Simulation summary

formula, space group, theory, result, lab value
TlUH₂Br₈, P1̄, r2SCAN+rVV10, electron mass (at 5° from c) 4.2 m_e; electron mass (at 5° from the normal to the ac plane) 29 m_e, -
AgMoTeO₆, P3̄1c, r2SCAN, electron mass (in the ab plane) 2.0 m_e; electron mass (along c) 24 m_e, -
C10H6N2S2, C2/c, r2SCAN+rVV10, electron mass (along c) 0.56 m_e; electron mass (along b) 1.1 m_e; electron mass (normal to the bc plane) 3.7 m_e, -
C₂₂H₂₄O₁₆Sm₂, P1̄, r2SCAN+rVV10, electron mass (at 2° from a) 4.2 m_e; electron mass (at 4° from [111]) 36 m_e, -
srebrodolskite (Ca₂Fe₂O₅), -, r2SCAN+U, electron mass (along a) 5.5 m_e; electron mass (along b) 45 m_e, -
Tl2PaNpO6, I4/mmm, r2SCAN, electron mass (in the ab plane) 12 m_e, -
V3SBr6Cl, Cm, r2SCAN+U+rVV10, electron mass (at 7° from a) 11 m_e; electron mass (along b) 17 m_e; electron mass (at 7° from the normal to the ab plane) 25 m_e, -
C₁₂H₁₀Cl₂HgN₂, P1̄, r2SCAN+rVV10, electron mass (at 4° from [011]) 1.1 m_e; electron mass (at 4° from the normal to the bc plane) 2.8 m_e; electron mass (at 8° from [01−1]) 33 m_e, -
NaHoS₂, R3̄m, r2SCAN, electron mass (in the ab plane) 0.48 m_e; electron mass (along c) 0.72 m_e, -
FeSc₂SnO₆, P1, r2SCAN+U, electron mass (at 17° from [011]) 0.52 m_e; electron mass (at 26° from [110]) 0.55 m_e; electron mass (at 20° from [101]) 0.58 m_e, -
Cs₃WCl₇, P4/mbm, r2SCAN+U+rVV10, electron mass (in the ab plane) 38 m_e; electron mass (along c) 1.3 m_e, -
RbVOCl₄, C2, r2SCAN+rVV10, electron mass (at 2° from c) 2.0 m_e; electron mass (along b) 16 m_e, -
Fe₂(SeO₄)₃, P2₁/c, r2SCAN+U, electron mass (along a) 8.8 m_e; electron mass (normal to the ab plane) 32 m_e; electron mass (along b) 35 m_e, -
C₈H₉NO₆, Pc, r2SCAN+rVV10, electron mass (at 4° from the normal to the bc plane) 2.7 m_e; electron mass (at 4° from c) 7.6 m_e, -
Ba₂PbTeO₆, C2/m, r2SCAN, electron mass (at 10° from the normal to the bc plane) 0.46 m_e; electron mass (across that direction) 0.42 m_e, -
C₈H₈N₂O₃, P1̄, r2SCAN+rVV10, electron mass (at 26° from [1−10]) 3.8 m_e; electron mass (at 12° from [110]) 7.5 m_e; electron mass (at 7° from the normal to the ab plane) 27 m_e, -
Mn₈O₁₃F₃, Pm, r2SCAN+U, electron mass (along b) 2.2 m_e; electron mass (along a) 2.4 m_e, -
SiO₂, I4̄2d, r2SCAN, electron mass (in the ab plane) 0.56 m_e; electron mass (along c) 0.55 m_e, "SiO2 (amorphous): electron mass = 0.5 m_e (film, tunnelling effective mass, thermally grown thin oxide, Fowler-Nordheim tunnelling)"
Ag₂GeS₃, Imm2, r2SCAN, electron mass (along a) 0.086 m_e; electron mass (along b) 0.23 m_e; electron mass (along c) 0.25 m_e, -
SrSe₂, I4/mcm, r2SCAN+rVV10, electron mass (in the ab plane) 0.33 m_e; electron mass (along c) 1.7 m_e, -
AgTcCl₄, P1̄, r2SCAN+rVV10, electron mass (at 15° from c) 8.0 m_e; electron mass (at 17° from the normal to the bc plane) 12 m_e, -
NiZr2S4, Cm, r2SCAN, electron mass (at 2° from a) 0.74 m_e; electron mass (at 2° from the normal to the ab plane) 0.83 m_e; electron mass (along b) 1.1 m_e, -
CsHgScF6, P312, r2SCAN, electron mass (in the ab plane) 0.87 m_e; electron mass (along c) 1.5 m_e, -
SrGdAgS₃, C2/m, r2SCAN, electron mass (along b) 0.35 m_e; electron mass (along c) 0.39 m_e; electron mass (normal to the bc plane) 1.2 m_e, -